With r2SCAN, we obtain for orthorhombic CaMg₂Se₃ (Immm, no. 71) a F_vib including zero-point energy at 50 K of 29 meV atom⁻¹, a F_vib including zero-point energy at 100 K of 25 meV atom⁻¹, a F_vib including zero-point energy at 200 K of 6 meV atom⁻¹, a F_vib including zero-point energy at 298 K of -25 meV atom⁻¹, a F_vib including zero-point energy at 600 K of -162 meV atom⁻¹ and a F_vib including zero-point energy at 1000 K of -403 meV atom⁻¹.

With r2SCAN+rVV10, we obtain for monoclinic La₆AsSe₃S₂ (C2/m, no. 12) a DOS-weighted average of E − E_F over occupied As 4p states of -2.72 eV, a Se 4p orbital occupancy per atom of 4.5, a DOS-weighted average of E − E_F over occupied Se 4p states of -4.29 eV, a S 3p orbital occupancy per atom of 4.5 and a DOS-weighted average of E − E_F over occupied S 3p states of -4.71 eV.

Calculations on Co(ClO4)2 (R-3) with r2SCAN+rVV10 yield a J_s of 0.25 T.

Calculations on Te vacancy in Cu2HgSnTe2Se2 (C2) (in the growth that favours it most) with r2SCAN+rVV10 with HSE06 band edges (remark: further charges may be stable) yield a defect formation energy at mid-gap of 1.27 eV.

Calculations on tetragonal LaCu₂Ga₂ (P4/nmm, no. 129) with r2SCAN yield a cell volume per atom of 18.3 Å^3/atom.

Calculations on hexagonal La₅RuSn₃ (P6₃/mcm, no. 193) with r2SCAN yield an Im ε_inter at ħω = 0.5 eV of 62, an Im ε_inter at ħω = 0.75 eV of 37, an Im ε_inter at ħω = 1 eV of 24, an Im ε_inter at ħω = 1.25 eV of 23, an Im ε_inter at ħω = 1.5 eV of 21 and an Im ε_inter at ħω = 2 eV of 18.

Calculations on rhombohedral Ca₃TaNb₃N₈ (R3̄m, no. 166) with r2SCAN (remark: metallic, and in good metals electrons carry most of the heat) yield a K/G of 1.38, a longitudinal speed of sound of 7.76 km/s, a transverse wave speed c_T of 4.72 km/s, a mean acoustic wave velocity of 5.21 km/s, a Debye characteristic temperature of 665 K and a κ_ph,min of 1.8 W/m·K.

Calculations on CaNiAl9 (P63/mmc) with r2SCAN yield a Ni 3d orbital occupancy per atom of 8.9, a DOS-weighted average of E − E_F over occupied Ni 3d states of -3.08 eV, an Al 3p orbital occupancy per atom of 2.2 and a DOS-weighted average of E − E_F over occupied Al 3p states of -3.93 eV.

Calculations on K2NaPuO5 (Immm) with r2SCAN shifted to the HSE06 gap yield a refractive index in the long-wavelength limit of 1.91, an electronic contribution to the dielectric constant of 3.65, a refractive index at a wavelength of 589 nm of 2.00, a double refraction at long wavelengths of 0.024, a birefringence value (Δn) at λ = 589 nm of 0.021 and a V_d of 13.

With HSE06, we obtain for hole transport in xenotime TmPO₄ a maximum PF/τ at 300 K of 15 ×10¹⁰ W/(m K² s), a maximum PF/τ at 600 K of 48 ×10¹⁰ W/(m K² s) and a maximum PF/τ at 900 K of 67 ×10¹⁰ W/(m K² s).

Calculations on half-Heusler TiNiGe (F4̄3m, no. 216) with HSE06 yield a calculated band gap of 0.86 eV.

With r2SCAN+U, we obtain for tetragonal TiSnO₃ (P4₂/n, no. 86) a volumetric mass density of 4.85 g cm⁻³ and a formation energy with respect to competing phases of 50 meV atom⁻¹.

Calculations on orthorhombic Np₂S₃ (Pnma, no. 62) with HSE06 yield a calculated E_g^dir of 0.39 eV.

With r2SCAN+rVV10, we obtain for tetragonal Ba₅Bi₃O (I4/mcm, no. 140) an elastic constant C11 of 55.0 GPa, an elastic constant C12 of 11.9 GPa, an elastic constant C13 of 20.2 GPa, an elastic constant C33 of 45.0 GPa, an elastic constant C44 of 25.0 GPa and an elastic constant C66 of 19.6 GPa.

Calculations on orthorhombic CaLaCo (Cmcm, no. 63) with r2SCAN yield a La 5d orbital occupancy per atom of 2.4, a DOS-weighted average of E − E_F over occupied La 5d states of -1.60 eV, a La 4f orbital occupancy per atom of 0.2, a DOS-weighted average of E − E_F over occupied La 4f states of -1.37 eV, a Co 3d orbital occupancy per atom of 7.8 and a DOS-weighted average of E − E_F over occupied Co 3d states of -2.17 eV.

With PBEsol, we obtain for the (010) surface of monoclinic Si₂CGe (Cm, no. 8) (8.3 Å slab) an E_surf of 1.14 J/m2.

Calculations on orthorhombic ZrGeTeSe₃ (Cmc2₁, no. 36) with HSE06+SOC yield an undoped electrical conductivity over relaxation time at 600 K of 0.0012 ×10¹⁸ per Ω m s and an undoped electrical conductivity over relaxation time at 900 K of 0.033 ×10¹⁸ per Ω m s.

With AM05, we obtain for B20 NiSi a density of states within about 0.4 eV of the Fermi energy of 0.355 states/eV per atom.

With r2SCAN, we obtain for monoclinic Hf₂Ta₃C₅ (C2/m, no. 12) a compression modulus of 302 GPa.

With r2SCAN, we obtain for Zr7Zn (P4/mmm) a modulus of rigidity of 36.6 GPa, an E of 96.8 GPa, a Poisson's ratio (μ) of 0.32, a volumetric mass density of 6.65 g cm⁻³, a bulk modulus (K) of 91.4 GPa and an A^U of 1.1.

With r2SCAN+U, we obtain for orthorhombic ZnFeSnO₄ (Imma, no. 74) a K/G of 4.54, a longitudinal speed of sound of 5.80 km/s, a transverse wave speed c_T of 2.39 km/s, a mean acoustic wave velocity of 2.71 km/s, a Debye characteristic temperature of 354 K and a κ_ph,min of 1.1 W/m·K.

With r2SCAN, we obtain for tetragonal Y₂ScIr₄Ga₃ (P4̄m2, no. 115) an Im ε_inter at ħω = 0.5 eV of 56, an Im ε_inter at ħω = 0.75 eV of 30, an Im ε_inter at ħω = 1 eV of 21, an Im ε_inter at ħω = 1.25 eV of 20, an Im ε_inter at ħω = 1.5 eV of 20 and an Im ε_inter at ħω = 2 eV of 19.

Calculations on La2CoAu (Amm2) with r2SCAN yield a net spin moment of 0.00 μ_B/atom.

With r2SCAN with HSE06 band edges, we obtain for an oxygen monovacancy in hexagonal Ba₃(BO₃)P (P6₃/mmc, no. 194) (remark: further charges may be stable) an E(2+/+) - E_VBM of 0.12 eV, an E_CBM - E(2+/+) of 2.15 eV, an E(+/0) - E_VBM of 0.85 eV and an E_CBM - E(+/0) of 1.42 eV.

With r2SCAN+rVV10, we obtain for orthorhombic Ag₆SnTe₄ (Fmm2, no. 42) a solar absorptance α_s (opaque) of 56 %, a T_vis of a 10 nm film of 25 %, an energy width ΔE of the hyperbolic window of 0.00 eV and a ⟨ε_2^inter⟩ (800–2500 nm) of 5.6.

Calculations on rhombohedral V₃MoO₆ (R3, no. 146) with r2SCAN+U yield a cell volume per atom of 10.6 Å^3/atom.

Calculations on the 155Gd Mössbauer spectrum of tetragonal BaGd₂PtO₅ (P4/mbm, no. 127) with r2SCAN yield a δ(Gd) relative to the SmPd₃ source of 0.56 mm/s, a Gd quadrupole coupling constant of 4.70 mm/s, an electric field gradient (EFG) V_zz at gadolinium nuclei of 10.7 ×10²¹ V/m² and a quadrupole asymmetry parameter for gadolinium of 0.00.

With r2SCAN+D3(BJ), we obtain for rhombohedral CBrAs (R3m, no. 160) (-1% isotropic strain within the (0001) plane) a cell volume per atom of 29.2 Å^3/atom.

Calculations on monoclinic Sc₆GeAs₂S₃ (C2/m, no. 12) with r2SCAN yield a ⟨ε_2^inter⟩ (800–2500 nm) of 4.4.

Calculations on P4̄m2 Ga₂AsP(112) [zincblende (110)]/I4̄2d CuInSe₂(110), coincidence cell 2 with r2SCAN+rVV10 yield a separation work of 1.38 J/m2, a distance between the closest film and substrate atoms of 2.23 Å and an interfacial dipole step Δ_dip of 0.00 eV.

With r2SCAN, we obtain for cubic Zr₃CoAl₂C (Fd3̄m, no. 227) a ΔH_f of -0.69 eV atom⁻¹.

With HSE06+SOC, we obtain for the AlAs₀.₀₆₂₅P₀.₉₃₇₅/Si₀.₁₂₅Ge₀.₈₇₅ interface, (110) orientation, at the in-plane lattice constant of GaAs₀.₈₁₂₅P₀.₁₈₇₅ (remark: this method failed a lab check: barrier for electrons) a CBO (Si₀.₁₂₅Ge₀.₈₇₅ relative to AlAs₀.₀₆₂₅P₀.₉₃₇₅) of 0.317 eV.